According to r2SCAN meta-GGA, ZrRuRhSn (F-43m, no. 216) has a V/N of 17 Å^3/atom.